Computed values

Ag3 As1 S3 in No. 161 by HSE06 hybrid DFT → unit-cell volume (hexagonal axes, Z = 6) 952.6 Å³
RaMn2Cm2O7 in No. 139 by r2SCAN+U → unit cell volume 317.3 Å³, number of atoms in the cell 24, volume per atom 13.22 Å³
CuBr3 (copper bromide) in No. 166 by GFN1-xTB (tight binding) → volume of the conventional unit cell (hexagonal axes) 314.7 Å³, number of atoms in the cell 12
Ge2 Hg3 O5 in No. 5 by r2SCAN meta-GGA → conventional cell volume 358.0 Å³, number of atoms in the cell 20, volume per atom 17.90 Å³
Hf4AuC2N in R-3m by r2SCAN meta-GGA → conventional cell volume (hexagonal axes, 24 atoms) 340.8 Å³
SrMg2Si2 in P-3m1 by DFT (PBEsol) → volume of the conventional unit cell (5 atoms) 126.8 Å³
Cl2 O3 Si2 in No. 199 by r2SCAN+rVV10 → volume of the conventional unit cell 614.3 Å³, number of atoms in the cell 28, volume per atom 21.94 Å³
cristobalite-type BPO4 by r2SCANh → unit cell volume (12 atoms) 125.3 Å³
CsTlPu2Cl8 (cesium thallium plutonium chloride) in No. 10 by r2SCAN+U → unit cell volume (12 atoms) 433.7 Å³
K2Sn2O3 in I213 by r2SCAN meta-GGA → conventional cell volume (28 atoms) 584.1 Å³, volume per atom 20.86 Å³
Laves phase KBi2 by optB88-vdW → unit cell volume 897.5 Å³, number of formula units Z 8
Cu1 La1 O1 Te1 in No. 129 by r2SCAN meta-GGA → cell volume V 163.5 Å³, number of atoms in the cell 8
InScAl2O6 (indium scandium aluminum oxide) in No. 8 by r2SCAN meta-GGA → volume of the conventional unit cell (20 atoms) 216.6 Å³, volume per atom 10.83 Å³
ZrSn2 intermetallic in No. 70 by optB86b-vdW → cell volume (Z = 8) 542.9 Å³
K2BaIrO5 (potassium barium iridium oxide) in No. 71 by SG4 → cell volume (18 atoms) 282.0 Å³
Ba1 Cl1 O2 Sb1 in No. 63 by r2SCAN+rVV10 → cell volume (20 atoms) 412.4 Å³